Simulation summary

r²SCAN predicts that La6Rh4Ag (Cmcm) has a mean atomic volume of 28 Å³/atom.